According to DFT (LDA), a 2D sheet of 2H-NbTe₂ (2 ML) has a cleaving energy of 0.4 J/m².
At the rVV10 level, a 2D sheet of ZnSn₂O₃ in Pmmn (1L nanosheet) shows a cleaving energy of 0.3 J/m².
According to PET-OMat-S+D3(BJ) (machine-learned potential), a 2D sheet of GeAs₂ in Pbam (2 ML) has a cleaving energy of 0.5 J/m².
According to rVV10, a 2D sheet of Sn₃Nb₂S₁₀ in C2/m (1L nanosheet) has a cleaving energy of 0.4 J/m².
At the r²SCAN+D3(BJ) level, a 2D sheet of TaHfSe₂Te₂ in Cm (3 ML) shows a cleaving energy of 0.4 J/m².
At the HSE06+D3 level, a 2D sheet of Zr₃Hf₂S₇Se₃ in Cm (1L nanosheet) shows a cleaving energy of 0.2 J/m².
At the r²SCAN+D3(BJ) level, a 2D sheet of MoWTe₄ in Pmn2₁ (1L nanosheet) shows a cleaving energy of 0.4 J/m².
At the rVV10 level, a 2D sheet of Y₂CI₂ in P-3m1 (1L nanosheet) shows a cleaving energy of 0.3 J/m².
According to vdW-DF, a sheet of In7GaSe8 in R3m (2 layers) has a cleaving energy of 0.2 J/m².
According to MACE-MPA-0+D3(BJ) (machine-learned potential), a 2D sheet of TiS₅ in Cmcm (1L nanosheet) has a cleaving energy of 0.4 J/m².
According to r²SCAN+D3(BJ), a 2D sheet of TaZrHfSe₆ in R3 (2 ML) has a cleaving energy of 0.4 J/m².
According to r²SCAN+D3(BJ), a 2D sheet of VNICl₃ in P-1 (1L nanosheet) has a cleaving energy of 0.2 J/m².